Calculated properties

r²SCAN run on orthorhombic Sr2Al2O5 in Ima2 finished: strongest infrared line = 398 cm-1, strongest infrared line's intensity = 990 km/mol, total infrared intensity = 6265 km/mol, highest polar longitudinal frequency = 899 cm-1
r²SCAN run on hexagonal LaCoP in P63/mmc finished: permittivity at 633 nm (ε1) = -1.8, permittivity at 633 nm (ε2) = 10
GGA-PBEsol run on orthorhombic NaCP in Pmmn finished: volume = 21 Å³/atom
r²SCAN run on Y2Pd5Ga in I4mm finished: absorption of a small sphere in water (400 to 700 nm) = 16 μm²/μm³, absorption of a small sphere in water (700 to 1350 nm) = 4.5 μm²/μm³
r²SCAN run on tetragonal LaNiRhSi2 in I-4m2 finished: resistivity times mean free path along worst axis = 16.2 ×10⁻¹⁶ Ω m², spin polarisation of current = 25 %
r²SCAN run on trigonal CaGe4O9 (21-31) in P321 (remark: perhaps lowered by a distortion) finished: surface energy = 1.1 J/m2
HSE06 + SOC run on YAgSn in P63mc finished: undoped carriers of each sign (300 K) = 3.5e+20 per cm³, undoped carriers of each sign (600 K) = 3.7e+20 per cm³, undoped carriers of each sign (900 K) = 4.1e+20 per cm³
r²SCAN run on monoclinic NiCuAg3 in Cm, under 8 GPa pressure finished: lowest optical phonon at the zone centre (negative if imaginary) = 114.1 cm⁻¹
r²SCAN run on cubic ZrPdPtZn in F-43m finished: states at the Fermi level = 0.54 per eV per atom
r²SCAN run on hexagonal Ni2Ga in P63/mmc finished: permittivity at 633 nm (ε1) = -7.0, permittivity at 633 nm (ε2) = 12
r²SCAN run on Mg2CuIn8 in P4/mmm finished: states at the Fermi level = 0.39 per eV per atom
PBE0 run on zincite (zinc(II) oxide), F–N defect pair (F(O)–N(O)) finished: binding energy (positive if they attract) (F_O(+1) + N_O(0) → F_O–N_O(+1)) = 0.11 eV, binding energy (positive if they attract) (F_O(+1) + N_O(-1) → F_O–N_O(0)) = 0.55 eV
r2SCAN shifted to the HSE06 gap run on Cu6OF11 in P1 finished: refractive index at 589 nm (at 49° from b) = 2.32, refractive index at 589 nm (at 23° from c) = 2.39, refractive index at 589 nm (at 38° from a) = 2.57
r2SCAN + SOC run on monoclinic AuGa5Te8 in C2, negative charge carriers (e⁻) (remark: The undoped crystal's own electrons and holes change the coefficient by 10 μV/K or more up to 10¹⁸ per cm³ at 300 K, up to 10¹⁹ at 600 K and up to 10¹⁹ at 900 K, and the second set's often at heavier doping and lower temperature too. Those values hang on the gap, and on giving electrons and holes the same relaxation time. r2SCAN usually makes a gap too narrow. HSE06 gives these bands a gap of 0.44 eV) finished: Seebeck coefficient at 300 K (doping 1e+18 per cm³) = -240 μV/K, Seebeck coefficient at 300 K (doping 1e+19 per cm³) = -143 μV/K, Seebeck coefficient at 300 K (doping 1e+20 per cm³) = -56 μV/K
HSE run on rhombohedral IGZO in R3m, Au dopant on a Zn site finished: zero phonon line (hole capture at charge 0) = 1.94 eV, relaxation energy (hole capture at charge 0) = 1.08 eV, mean phonon energy (hole capture at charge 0) = 53 meV, classical barrier to nonradiative capture (hole capture at charge 0) = 0.17 eV, emission peak if radiative (hole capture at charge 0) = 0.86 eV, emission width at 300 K (hole capture at charge 0) = 0.64 eV
HSE run on orthorhombic Pt3RuNi4 in Pmm2 finished: computed band gap = 0.0 eV
r2SCAN+rVV10 run on cubic Fr2TcCl6 in Fm-3m finished: rms displacement along one axis at 0 K (Fr) = 0.043 Å, rms displacement along one axis at 0 K (Tc) = 0.042 Å, rms displacement along one axis at 0 K (Cl) = 0.062 Å
r²SCAN run on LaPuZn2Sb2O2 in P4mm finished: nearest neighbours (Pu–O) = 2.35 Å, nearest neighbours (La–O) = 2.42 Å, nearest neighbours (Zn–Sb) = 2.70 Å
r2SCAN+rVV10 with HSE06 band edges run on R-3m cadmium chloride (0001) deposited on F-43m cadmium telluride (110) finished: valence offset (film less substrate) = -3.39 eV, conduction offset (film less substrate) = 0.177 eV
SevenNet-l3i5 (machine-learned potential) run on tetragonal MgRh2PdB in P4/mmm (remark: without LO-TO splitting) finished: top optical phonon = 634 cm-1
r2SCAN+U run on trigonal MnGeTeO6 in P-31c, 600 K finished: frequency below which heat is carried in 100 nm grains (50%) = 94 cm-1, frequency below which heat is carried in 100 nm grains (90%) = 314 cm-1
r²SCAN run on tetragonal NiAuZn2 in I4/mmm finished: field gradient Vzz (Ni) = 0.85 ×10²¹ V/m², field gradient's asymmetry (Ni) = 0.00, quadrupole coupling size (Ni) = 3.32 MHz, highest NQR line (Ni) = 1.66 MHz, field gradient Vzz (Zn) = -2.34 ×10²¹ V/m², field gradient's asymmetry (Zn) = 0.00
HSE run on tetragonal Na2Al(OH)4Cl in P4/nmm finished: computed least direct gap = 6.48 eV, computed band gap with spin-orbit coupling = 6.48 eV
r2SCAN+rVV10 run on Li2InSbBr6 in R-3 finished: energy of formation = -1.1 eV/atom
GGA-PBEsol run on monoclinic Pb3Sn3Se2Te4 in C2/m finished: energy of formation = -0.4 eV/atom
r²SCAN run on tetragonal La2PdAu3Si4 in P-4m2 finished: permittivity at 633 nm (ε1) = 4.0, permittivity at 633 nm (ε2) = 19
r2SCAN+rVV10 run on CsEuSiS4 in P212121 finished: energy of formation = -1.5 eV/atom
r2SCAN + SOC run on monoclinic PbTcCl6 in C2/m finished: magnetic anisotropy constant = 0.065 MJ/m³, magnetic anisotropy energy = 0.092 meV per magnetic atom
r²SCAN run on TiPd4Au2 in C2/m finished: colour CIELAB (L*) = 86, colour CIELAB (a*) = -3, colour CIELAB (b*) = 2, colour CIELAB (C*) = 3
HSE06+D3(BJ) run on rhombohedral Lu2PbCl2 in R-3m, two-dimensional crystal, number of layers: 2 finished: computed band gap = 0.2 eV
r2SCAN+U run on triclinic LiBaNpF8 in P1 finished: sizes of spin moments (with spin-orbit coupling, Np) = 1.61 μB, net spin moment (with spin-orbit coupling) = 1.86 μB per formula unit
MACE-MPA-0 (machine-learned potential) run on rhombohedral NaScPb2O6 in R3, -0.5% (10-10) biaxial strain finished: energy relative to the unstrained cell = 0.355 meV/atom, mean in-plane stress, positive in tension = -0.824 GPa